According to r2SCAN with independent particles and HSE06's gap, where absorption reaches 1 per μm, sodium zinc selenide (Na2Zn2Se3) in No. 15 has a photon energy at which the absorption coefficient reaches 1 μm⁻¹ of 2.67 eV.